Simulation summary

marcasite iron disulfide, [001] axis strained by +3%, remaining dimensions unchanged; DFT (PBEsol); energy relative to the unstrained structure: 11.47 meV atom⁻¹; stress along the uniaxial loading direction (positive for tension): 9.431 GPa
GaBAs2 [P-4m2, no. 115], (001)-plane biaxial strain: -2.4%; DFT (PBE); energy relative to the unstrained structure: 12.45 meV atom⁻¹; mean in-plane stress σ_∥ (positive = tensile): -4.461 GPa
CuAu-type copper indium diselenide, (001)-plane biaxial strain: -1%; WC; energy relative to the unstrained structure: 1.096 meV atom⁻¹; mean in-plane stress σ_∥ (positive = tensile): -0.656 GPa
AlB2-type tantalum diboride [P6/mmm, no. 191], [11-20] axis strained uniaxially by -2.4%; PET-MAD-S 1.6 (machine-learned potential); energy relative to the unstrained structure: 7.509 meV atom⁻¹; stress along the uniaxial loading direction (positive for tension): -10.95 GPa
Ti2AlC MAX phase [P63/mmc], +3% biaxial strain in the (0001) plane; CHGNet 0.3.0 (machine-learned potential); energy relative to the unstrained structure: 13.69 meV atom⁻¹; mean in-plane stress σ_∥ (positive = tensile): 5.051 GPa
MgBe2N2 [P-3m1, no. 164], [0001] axis strained uniaxially by +1%; DFT (PBEsol); energy relative to the unstrained structure: 0.804 meV atom⁻¹; stress along the uniaxial loading direction (positive for tension): 3.862 GPa
TiMoN2 [Imm2], -2.4% biaxial strain in the (001) plane, other dimensions held; PET-MAD-S 1.6 (machine-learned potential); energy relative to the unstrained structure: 24.10 meV atom⁻¹; mean in-plane stress σ_∥ (positive = tensile): -17.02 GPa
BeZnS2 [P3m1, no. 156], [0001] axis strained uniaxially by -2%; SevenNet-0 (machine-learned potential); energy relative to the unstrained structure: 2.886 meV atom⁻¹; stress along the uniaxial loading direction (positive for tension): -2.649 GPa
zinc-blende InP [F-43m], -0.5% biaxial strain in the (001) plane; GFN1-xTB (tight binding); energy relative to the unstrained structure: 0.318 meV atom⁻¹; mean in-plane stress σ_∥ (positive = tensile): -0.395 GPa
CsBr2F [P4/mmm], +3% biaxial strain in the (001) plane; DFT (PBEsol); energy relative to the unstrained structure: 4.898 meV atom⁻¹; mean in-plane stress σ_∥ (positive = tensile): 0.771 GPa
rocksalt strontium selenide, (001)-plane biaxial strain: +1.5%; PET-OMat-S (machine-learned potential); energy relative to the unstrained structure: 4.086 meV atom⁻¹; mean in-plane stress σ_∥ (positive = tensile): 1.355 GPa
sphalerite-type cadmium selenide, (001)-plane biaxial strain: +0.8%; Stillinger-Weber (force field); energy relative to the unstrained structure: 1.020 meV atom⁻¹; mean in-plane stress σ_∥ (positive = tensile): 0.730 GPa
ZnSiN2 [R-3m], +1.6% biaxial strain in the (0001) plane; PET-OMAD-S (machine-learned potential); energy relative to the unstrained structure: 8.927 meV atom⁻¹; mean in-plane stress σ_∥ (positive = tensile): 10.36 GPa
MgGeN2 (magnesium germanium nitride) [R-3m, no. 166], [0001] axis strained uniaxially by -0.8%; DFT (PBE); energy relative to the unstrained structure: 0.843 meV atom⁻¹; stress along the uniaxial loading direction (positive for tension): -3.261 GPa
GeSSe [P3m1, no. 156], [0001] axis strained uniaxially by -0.5%; PET-OMat-S+D3(BJ) (machine-learned potential); energy relative to the unstrained structure: 0.001 meV atom⁻¹; stress along the uniaxial loading direction (positive for tension): 0.021 GPa
zincblende gallium arsenide, shear strain of +0.75% between the [110] and [001] directions; DFT (PBE); energy relative to the unstrained structure: 0.219 meV atom⁻¹; shear stress: 0.390 GPa
V2W3C2N3 [Pm, no. 6], (001)-plane biaxial strain: -3%; CHGNet 0.3.0 (machine-learned potential); energy relative to the unstrained structure: 19.93 meV atom⁻¹; mean in-plane stress σ_∥ (positive = tensile): -11.02 GPa
titanium dioxide-II, (001)-plane biaxial strain: -1.5%; Buckingham (force field); energy relative to the unstrained structure: 5.919 meV atom⁻¹; mean in-plane stress σ_∥ (positive = tensile): -6.477 GPa
TiGeSi [F222, no. 22], [001] axis strained uniaxially by -2%; PET-OMat-S (machine-learned potential); energy relative to the unstrained structure: 6.107 meV atom⁻¹; stress along the uniaxial loading direction (positive for tension): -6.525 GPa
ordered Si0.5Ge0.5 [R-3m, no. 166], (11-20)-plane biaxial strain: -1.5%; DFT-LDA; energy relative to the unstrained structure: 5.822 meV atom⁻¹; mean in-plane stress σ_∥ (positive = tensile): -3.066 GPa
β-cristobalite silica [I-42d, no. 122], [001] axis strained by +2%, remaining dimensions unchanged; Vashishta (force field); energy relative to the unstrained structure: 1.090 meV atom⁻¹; stress along the uniaxial loading direction (positive for tension): 1.195 GPa
Pt2Al3 [P-3m1, no. 164], (0001)-plane biaxial strain: +3%; MEAM (force field); energy relative to the unstrained structure: 27.55 meV atom⁻¹; mean in-plane stress σ_∥ (positive = tensile): 8.599 GPa
ordered Sn0.5Ge0.25Si0.25 [P-4m2, no. 115], [001] axis strained uniaxially by +1%; DFT-LDA; energy relative to the unstrained structure: 0.638 meV atom⁻¹; stress along the uniaxial loading direction (positive for tension): 0.779 GPa
rocksalt calcium sulfide [Fm-3m, no. 225], +2.4% biaxial strain parallel to (001), zero out-of-plane strain; MACE-MPA-0 (machine-learned potential); energy relative to the unstrained structure: 11.36 meV atom⁻¹; mean in-plane stress σ_∥ (positive = tensile): 3.035 GPa
α-tin [Fd-3m, no. 227], (001)-plane biaxial strain: -2%; GFN1-xTB (tight binding); energy relative to the unstrained structure: 5.146 meV atom⁻¹; mean in-plane stress σ_∥ (positive = tensile): -1.166 GPa
wurtzite AlN [P63mc], +1.5% biaxial strain in the (0001) plane; PET-OMAD-S (machine-learned potential); energy relative to the unstrained structure: 6.253 meV atom⁻¹; mean in-plane stress σ_∥ (positive = tensile): 6.171 GPa
cubic boron arsenide [F-43m, no. 216], +2.25% biaxial strain parallel to (001), zero out-of-plane strain; DFT (PBEsol); energy relative to the unstrained structure: 14.11 meV atom⁻¹; mean in-plane stress σ_∥ (positive = tensile): 7.124 GPa
GeS (germanium monosulfide) [R3m, no. 160], +1.5% biaxial strain parallel to (0001), zero out-of-plane strain; r2SCAN meta-GGA (remark: doubtful: it relaxed to a cell whose proportions differ from the given one's by over 8%); energy relative to the unstrained structure: 3.667 meV atom⁻¹; mean in-plane stress σ_∥ (positive = tensile): 1.897 GPa
Sr2ZnN2 [I4/mmm, no. 139], (001)-plane biaxial strain: +0.75%; DFT (PBEsol); energy relative to the unstrained structure: 0.870 meV atom⁻¹; mean in-plane stress σ_∥ (positive = tensile): 1.040 GPa
CdHgZnTe3 [Imm2, no. 44], (001)-plane biaxial strain: +3%; DFT (PBEsol); energy relative to the unstrained structure: 7.721 meV atom⁻¹; mean in-plane stress σ_∥ (positive = tensile): 1.289 GPa
zinc-blende BP [F-43m], +3% biaxial strain in the (001) plane; PET-OMat-S (machine-learned potential); energy relative to the unstrained structure: 21.72 meV atom⁻¹; mean in-plane stress σ_∥ (positive = tensile): 9.522 GPa
HfPtSi [F-43m, no. 216], (111)-plane biaxial strain: -0.75%; SevenNet-l3i5 (machine-learned potential); energy relative to the unstrained structure: 1.136 meV atom⁻¹; mean in-plane stress σ_∥ (positive = tensile): -1.280 GPa